Computed values

Task: estimate the r2SCAN result for Cu3VTeS3 [R3m, no. 160].
Answer: largest linear electro-optic coefficient 1.41 pm/V, maximum n³r 30.5 pm/V and max. EO figure of merit n³r/εr (εr parallel to the field) 3.70 pm/V

Q: What does r2SCAN and r2SCAN+rVV10 give for BiGaTe [Cm, no. 8]?
A: The largest linear electro-optic coefficient is 6.42 pm/V, the maximum n³r is 168 pm/V and the max. EO figure of merit n³r/εr (εr parallel to the field) is 17.7 pm/V.

Task: estimate the r2SCAN result for GeO2 [C2, no. 5].
Answer: largest linear electro-optic coefficient 1.53 pm/V, maximum n³r 6.44 pm/V and max. EO figure of merit n³r/εr (εr parallel to the field) 1.29 pm/V

Q: What does r2SCAN give for MgZn4Se5 [P3m1]?
A: The largest linear electro-optic coefficient is 1.91 pm/V, the maximum n³r is 26.8 pm/V and the max. EO figure of merit n³r/εr (εr parallel to the field) is 3.01 pm/V.

Q: What does r2SCAN give for AgAl3As2Se2 [P-4m2, no. 115]?
A: The largest linear electro-optic coefficient is 1.36 pm/V, the maximum n³r is 25.6 pm/V and the max. EO figure of merit n³r/εr (εr parallel to the field) is 2.75 pm/V.

Task: estimate the r2SCAN and r2SCAN+rVV10 result for ordered Ga0.2Al0.8Sb [Imm2, no. 44].
Answer: largest linear electro-optic coefficient 2.85 pm/V, maximum n³r 103 pm/V and max. EO figure of merit n³r/εr (εr parallel to the field) 8.44 pm/V

Q: What does r2SCAN and r2SCAN+rVV10 give for Pb15TiO17 [Pmm2, no. 25]?
A: The largest linear electro-optic coefficient is 1.19 pm/V, the maximum n³r is 17.4 pm/V and the max. EO figure of merit n³r/εr (εr parallel to the field) is 1.44 pm/V.

Task: estimate the r2SCAN result for ScIn2AlO6 [R3].
Answer: largest linear electro-optic coefficient 3.62 pm/V, maximum n³r 28.6 pm/V and max. EO figure of merit n³r/εr (εr parallel to the field) 1.75 pm/V